Simulation summary

compound, symmetry, theory, result
Ba3SeO6, "R-3, #148", GGA-PBEsol, cell volume (hexagonal axes) 465.9 Å³; number of atoms in the cell 30
Mg2AsI, "R3m, #160", PET-MAD-S 1.6+D3(BJ) (machine-learned potential), "cell volume (hexagonal axes, Z = 3) 370.7 Å³; volume per atom 30.89 Å³"
V2PdPt, "P4/mmm, #123", r²SCAN, unit cell volume (4 atoms) 56.84 Å³
ZrNi2Sn, Fm-3m, GGA-PBEsol, unit cell volume 241.7 Å³; number of atoms in the cell 16
LaTiIr2Al, I-4m2, r²SCAN, conventional cell volume (Z = 2) 193.7 Å³
Sc2TcCu, "Fm-3m, #225", r²SCAN, cell volume 267.7 Å³; number of atoms in the cell 16
SnGeSi22, "P1, #1", RPBE, unit-cell volume (24 atoms) 515.1 Å³; volume per atom 21.46 Å³
PdCu2Al, "F-43m, #216", EAM (force field), conventional cell volume (Z = 4) 222.0 Å³
rutile TiO2, P42/mnm, rigid-ion Morse (force field), cell volume (6 atoms) 62.81 Å³
TlCdPuCl6, "P-31c, #163", r2SCAN+rVV10, unit-cell volume (Z = 2) 558.5 Å³
MnPdHg8, "I4/mmm, #139", r²SCAN, unit cell volume 986.0 Å³; number of formula units Z 4
Al2Ga2PSb3, "Amm2, #38", GGA-PBEsol, unit cell volume 425.8 Å³; number of formula units Z 2; volume per atom 26.61 Å³
KFeTeO6, "P312, #149", r2SCAN+rVV10, conventional cell volume 128.9 Å³; number of formula units Z 1
Ti3Fe, P63/mmc, HSE, volume of the conventional unit cell 120.7 Å³; number of formula units Z 2
NdFe4Co2Ge6, "Cmcm, #63", GGA-PBE, unit cell volume 740.5 Å³; number of atoms in the cell 52; volume per atom 14.24 Å³
IrCo2GeSi2, "P4mm, #99", HISS, unit cell volume 68.63 Å³; number of atoms in the cell 6